Computed values

| crystal | method | remark | result |
|---|---|---|---|
| cubic Laves phase NdMg2(111) deposited on orthorhombic GdAlO3(110) | r2SCAN+rVV10 | this method failed a lab check: work of separation | work of separation W_sep 1.46 J/m² |
| hexagonal Mo2GaC(0001) deposited on cubic TaN(100), lattice match 2 | r2SCAN+rVV10 | - | work of separation W_sep 3.68 J/m²; closest atomic contact across the interface 2.20 angstrom; ΔΦ (film relative to the substrate) 1.55 eV |
| cubic Pd3Sn(111) deposited on hexagonal MoS2(0001) | r2SCAN+rVV10 | this method failed a lab check: work of separation | work of separation W_sep 0.83 J/m² |
| tetragonal Mo5Ge3(101) deposited on monoclinic B4C(010) | r2SCAN+rVV10 | this method failed a lab check: work of separation | work of separation W_sep 3.77 J/m² |
| delafossite PtCoO2(01-12) deposited on cubic BP(111)B | r2SCAN+rVV10 | this method failed a lab check: work of separation | work of separation W_sep 2.20 J/m² |
| tetragonal TaO2(100) deposited on D0a Cu3Al(001) | r2SCAN+rVV10 | - | work of separation W_sep 1.14 J/m²; closest atomic contact across the interface 1.77 angstrom; ΔΦ (film relative to the substrate) 0.59 eV |
| cubic CoAl(110) deposited on tetragonal TiAl(101) | r2SCAN+rVV10 | - | work of separation W_sep 3.86 J/m²; closest atomic contact across the interface 2.34 angstrom; ΔΦ (film relative to the substrate) 0.589 eV |
| TiN(001) on a ζ-Fe2N-type Mo2C(110) substrate | r2SCAN+rVV10 | - | work of separation W_sep 2.87 J/m²; work of adhesion (capped at twice the metal surface energy) 2.87 J/m²; wetting angle θ 52.5 °; metal–substrate distance 1.88 angstrom |